crystal & space group & case & theory & remark & mean atomic volume [A^3/atom] \\
\hline
Sr6BiFe(BO3)6 & R-3 & - & r2SCAN+U & - & 13 \\
FeOSSn & #129 & - & r²SCAN & - & 17 \\
Sc-Mn compound ScMn$_{2}$ & #227 & - & r²SCAN & doubtful: the run may have ended in a false, metastable or unconverged electronic or spin state & 14 \\
C$_{2}$Cu$_{2}$N$_{2}$SSe & #6 & superlattice with a 3 + 3 repeat & r²SCAN & - & 18 \\
C$_{12}$H$_{8}$CoN$_{2}$O$_{6}$ & #15 & - & r2SCAN+rVV10 & - & 10 \\
Hf-Zr-Co compound Hf$_{5}$ZrCo$_{2}$ & #8 & - & HSE & - & 19 \\
barium lanthanum palladium oxide (BaLa$_{2}$PdO$_{5}$) & #127 & - & r²SCAN & - & 16 \\
La-Ag compound La$_{4}$Ag$_{3}$ & #139 & - & r²SCAN & - & 30 \\
C$_{3}$Cl$_{7}$FHf$_{4}$V$_{3}$ & #156 & - & r²SCAN & - & 18 \\
Sr-Mg-Zn-Ga compound SrMgZnGa$_{2}$ & #119 & (110) in-plane biaxial strain of +0.75% & r2SCAN+SOC & - & 22 \\
barium strontium rhodium hydride (BaSrRhH$_{5}$) & #44 & uniaxially strained by +1.2% along [100] & GGA-PBEsol & - & 15 \\
GeNNa & #160 & - & HSE06+D3 & - & 13 \\
LiLuCu2F8 & I422 & - & r²SCAN & - & 11 \\
GeLa$_{2}$S & #141 & - & r²SCAN & - & 28 \\
C$_{12}$H$_{16}$N$_{2}$O$_{4}$ & #14 & - & r2SCAN+rVV10 & - & 8 \\
Mg2Ta2IBr7 & Cm & - & rVV10 & - & 27 \\
In$_{2}$O$_{3}$S$_{3}$Si$_{2}$ & #1 & uniaxially strained by +2% along [001] & r²SCAN & - & 17 \\
C$_{28}$H$_{24}$CoN$_{18}$ & #2 & - & r2SCAN+rVV10 & - & 10 \\
Al$_{4}$AsGa$_{3}$P$_{6}$ & #160 & - & r²SCAN & - & 21 \\
Hf-Mn-Fe compound Hf$_{2}$Mn$_{3}$Fe & #166 & (10$\bar{1}$0) in-plane biaxial strain of +0.75% & SevenNet-l3i5 (machine-learned potential) & - & 14 \\
MoPt2Ge2Si & Pmc21 & - & r²SCAN & - & 16 \\
AgAsSeS & Pm & - & r²SCAN & - & 22 \\
AgF$_{4}$Mn & I4$_{1}$md & - & r2SCAN+U & - & 14 \\
TaNi7 & P-6m2 & - & EAM (force field) & - & 12 \\